DFT results

K2Ta2WO9 (space group Cm); r2SCAN; cell volume V: 367.9 Å³; number of formula units Z: 2
Ho5PdBi2 (space group Pnma); r2SCAN+rVV10; cell volume V: 866.9 Å³; number of formula units Z: 4
Gd2SeS (space group R-3m); PBEsol; cell volume V (hexagonal axes): 269.1 Å³; number of formula units Z: 3; volume per atom: 22.42 Å³
ZrNb5N6 (space group C2/m); PET-OMat-S (machine-learned potential); cell volume V: 269.8 Å³; number of atoms in the cell: 24
Na17CaMg18RhBi17 (space group P4mm); r2SCAN+rVV10; cell volume V (Z = 1): 1511 Å³
Li6PBi (space group P-6m2); PBE+D3(BJ); cell volume V: 132.8 Å³; number of atoms in the cell: 8
ScLu2AlO6 (space group C2/m); SG4; cell volume V (20 atoms): 220.4 Å³
Mg3SnSe4 (space group P4/mmm); r2SCAN; cell volume V: 180.3 Å³; number of formula units Z: 1; volume per atom: 22.54 Å³
antimony(III,V) oxide (SbO2) (space group C2/m); HSE06+D3(BJ); cell volume V (24 atoms): 337.6 Å³
NbW4 (space group C2/m); PET-MAD-S 1.6 (machine-learned potential); cell volume V (10 atoms): 163.4 Å³; volume per atom: 16.34 Å³
ZrMoO5 (space group I4mm); PBEsol; cell volume V (Z = 2): 270.5 Å³; volume per atom: 19.32 Å³
CdScS2 (space group R-3m); PET-OMAD-S (machine-learned potential); cell volume V (hexagonal axes): 232.3 Å³; number of atoms in the cell: 12